{"formula": "SrGa3Si", "sg": "I4mm", "xc": "PET-MAD-S 1.6 (machine-learned potential)", "volume [Å³/atom]": 20.7}
{"formula": "Mg2InPSe2", "sg": "P63mc", "xc": "r²SCAN+rVV10", "volume [Å³/atom]": 26.0}
{"formula": "Cs2TlHg2F7", "sg": "I4/mmm", "xc": "r²SCAN", "volume [Å³/atom]": 20.6}
{"formula": "Nb₃Fe", "sg": "P4/mmm", "xc": "PBEsol", "volume [Å³/atom]": 15.5}
{"formula": "Ni₆AlAs", "sg": "P4/mmm", "xc": "r²SCAN", "volume [Å³/atom]": 11.0}
{"formula": "TiHf₃Mo₂C₃", "sg": "P3m1", "xc": "r²SCAN", "volume [Å³/atom]": 14.4}
{"formula": "CoPt₂Ni", "sg": "C2/m", "xc": "MACE-MPA-0 (machine-learned potential)", "volume [Å³/atom]": 13.7}
{"formula": "LaMoO₄", "sg": "C2/c", "xc": "PBEsol", "volume [Å³/atom]": 13.3}